DFT results

Crystal, Symmetry, Functional, Result
trigonal H₆K₂NaRh, "P3̄m1, No. 164", DFT (r2SCAN), distance between the nearest rhodium and hydrogen atoms 1.67 Å; distance between the nearest sodium and hydrogen atoms 2.30 Å; distance between the nearest potassium and hydrogen atoms 2.71 Å
BaRh2Sb, R-3m, r2SCAN+rVV10, distance between the nearest rhodium and antimony atoms 2.64 Å; distance between the nearest barium and rhodium atoms 3.24 Å
triclinic Ga₂HgS₃Se, "P1, No. 1", DFT (r2SCAN), distance between the nearest gallium and sulfur atoms 2.29 Å; distance between the nearest gallium and selenium atoms 2.41 Å; distance between the nearest mercury and sulfur atoms 2.56 Å
monoclinic AgCl₅LaTl, "C2/c, No. 15", r2SCAN+rVV10, distance between the nearest silver and chlorine atoms 2.56 Å; distance between the nearest lanthanum and chlorine atoms 2.75 Å; distance between the nearest thallium and chlorine atoms 3.09 Å
monoclinic AuMg₂Zn₆, "C2/m, No. 12", DFT (r2SCAN), NN Zn–Zn separation 2.51 Å; distance between the nearest gold and zinc atoms 2.60 Å; distance between the nearest magnesium and gold atoms 2.80 Å
triclinic BaI₄, "P1̄, No. 2", r2SCAN+rVV10, NN I–I separation 2.84 Å; distance between the nearest barium and iodine atoms 3.48 Å
scheelite F₄LiY, -, DFT (r2SCAN), distance between the nearest lithium and fluorine atoms 1.89 Å; distance between the nearest yttrium and fluorine atoms 2.25 Å
monoclinic Ba₃IrO₆Zn, "C2/c, No. 15", DFT (r2SCAN), distance between the nearest iridium and oxygen atoms 2.00 Å; distance between the nearest zinc and oxygen atoms 2.04 Å; distance between the nearest barium and oxygen atoms 2.58 Å
Ti6ZnC4, Cmcm, DFT (r2SCAN), distance between the nearest titanium and carbon atoms 2.07 Å; distance between the nearest titanium and zinc atoms 2.56 Å
tetragonal ClI₂In₃, "I4/mmm, No. 139", r2SCAN+rVV10, distance between the nearest indium and chlorine atoms 3.11 Å; distance between the nearest indium and iodine atoms 3.38 Å
Ca2Ta2O7, C2/m, DFT (r2SCAN), distance between the nearest tantalum and oxygen atoms 1.84 Å; distance between the nearest calcium and oxygen atoms 2.27 Å
trigonal CaCsI₆Sb, "P312, No. 149", r2SCAN+rVV10, distance between the nearest antimony and iodine atoms 3.03 Å; distance between the nearest calcium and iodine atoms 3.12 Å; distance between the nearest cesium and iodine atoms 3.75 Å
monoclinic Cs₂O₆PtSe₂, "C2/m, No. 12", DFT (r2SCAN), distance between the nearest selenium and oxygen atoms 1.65 Å; distance between the nearest platinum and oxygen atoms 2.02 Å; distance between the nearest cesium and oxygen atoms 2.92 Å
AgCu2NiCl6, R-3, r2SCAN+U, distance between the nearest copper and chlorine atoms 2.21 Å; distance between the nearest nickel and chlorine atoms 2.42 Å; distance between the nearest silver and chlorine atoms 2.73 Å
tetragonal BiCa₂PRb₂, "P4mm, No. 99", r2SCAN+rVV10, distance between the nearest calcium and phosphorus atoms 2.92 Å; distance between the nearest calcium and bismuth atoms 3.17 Å; distance between the nearest rubidium and bismuth atoms 3.57 Å; distance between the nearest rubidium and phosphorus atoms 3.64 Å
half-Heusler AsIrZr, "F4̄3m, No. 216", DFT (r2SCAN), distance between the nearest iridium and arsenic atoms 2.65 Å; distance between the nearest zirconium and iridium atoms 2.65 Å
ZrCoGe, Pnma, DFT (r2SCAN), distance between the nearest cobalt and germanium atoms 2.40 Å; distance between the nearest zirconium and cobalt atoms 2.75 Å
triclinic C₁₂H₈F₂OS, "P1̄, No. 2", r2SCAN+rVV10, distance between the nearest carbon and hydrogen atoms 1.08 Å; NN C–C separation 1.37 Å; distance between the nearest oxygen and sulfur atoms 1.44 Å; distance between the nearest sulfur and fluorine atoms 1.73 Å
orthorhombic In₃MgY₂, "Fmmm, No. 69", DFT (r2SCAN), distance between the nearest magnesium and indium atoms 2.80 Å; distance between the nearest yttrium and indium atoms 3.34 Å
cubic Ca₆NZn₁₆, "Im3̄m, No. 229", DFT (r2SCAN), distance between the nearest calcium and nitrogen atoms 2.39 Å; NN Zn–Zn separation 2.61 Å
tetragonal AgB₂Mg₂Rh₅, "P4/mbm, No. 127", DFT (r2SCAN), distance between the nearest rhodium and boron atoms 2.11 Å; distance between the nearest magnesium and boron atoms 2.66 Å; distance between the nearest rhodium and silver atoms 2.69 Å
tetragonal Mn₅V₄Zn, "P4/mmm, No. 123", DFT (r2SCAN), distance between the nearest vanadium and manganese atoms 2.55 Å; distance between the nearest manganese and zinc atoms 2.63 Å
monoclinic Ga₂IrY₈, "C2/m, No. 12", DFT (r2SCAN), distance between the nearest yttrium and iridium atoms 2.92 Å; distance between the nearest yttrium and gallium atoms 2.96 Å
orthorhombic AtH₂La, "Pmmn, No. 59", DFT (r2SCAN), distance between the nearest lanthanum and hydrogen atoms 2.34 Å; distance between the nearest hydrogen and astatine atoms 3.14 Å